First-principles data

[DFT (PBEsol)] Li5Cd2 (R-3m): crystal density = 3.480 g/cm³, average nearest-neighbor distance = 2.810 Å, lattice parameter along the a axis = 4.629 Å, lattice parameter c = 20.02 Å, average nearest-neighbor distance at the 14-coordinate Cd site = 3.030 Å
[r2SCAN meta-GGA] monoclinic Mn2Pt3(CN)6 (No. 12): crystal density = 6.50 g/cm³, formation energy ΔEcp relative to the most competing phases = 250 meV atom⁻¹, cohesive energy = 5.71 eV atom⁻¹, DOS at EF = 0.11 per eV per atom
[DFT (PBE)] orthorhombic TmNiGe2 (No. 71): crystal density = 8.87 g/cm³, formation energy ΔEcp relative to the most competing phases = -31 meV atom⁻¹, DOS at EF = 0.38 per eV per atom
[r2SCAN meta-GGA] trigonal Ba3In2UO9 (No. 164): crystal density = 7.31 g/cm³, formation energy ΔEcp relative to the most competing phases = -25 meV atom⁻¹, cohesive energy = 5.63 eV atom⁻¹
[r2SCAN meta-GGA] rhombohedral Sc2PtAl3 (No. 166): crystal density = 5.87 g/cm³, formation energy ΔEcp relative to the most competing phases = 19 meV atom⁻¹, cohesive energy = 4.96 eV atom⁻¹, DOS at EF = 0.67 per eV per atom
[r2SCAN meta-GGA] rhombohedral BeZrO3 (No. 167): crystal density = 4.62 g/cm³, formation energy ΔEcp relative to the most competing phases = 145 meV atom⁻¹, cohesive energy = 6.89 eV atom⁻¹
[r2SCAN meta-GGA] tetragonal Cu3Zn2In3S8 (No. 81): crystal density = 4.61 g/cm³, formation energy ΔEcp relative to the most competing phases = 3 meV atom⁻¹, cohesive energy = 3.55 eV atom⁻¹
[r²SCAN+rVV10] orthorhombic CsK2OI (No. 63): crystal density = 3.46 g/cm³, cohesive energy = 2.81 eV atom⁻¹